DFT results

trigonal LaMnCrO$_6$ (space group P$\bar{3}$1c, No. 163)
functional: r2SCAN+SOC
spin-only saturation magnetization μ₀M_s: 0.42 T

tetragonal Hf$_3$Mn$_2$Rh (space group P4/mmm, No. 123)
functional: r2SCAN+SOC
spin-only saturation magnetization μ₀M_s: 0.08 T